rhombohedral Zn2SnGeO6 [No. 146] was studied in DFT-PBE, where its average electron effective mass equals 0.19 m_0.
Within r²SCAN+rVV10, orthorhombic BaBiO2I [No. 63] is found to have a ΔHf of -2.07 eV atom⁻¹.
Within linear response in PBEsol, cubic Li2RhGe [No. 216] is found to have an electron-phonon coupling constant λ of 0.46.
orthorhombic RbBaSrCd6 [No. 44] was studied in DFT-r2SCAN, where its signed distance to the hull of all other phases (positive above) equals 44 meV/atom.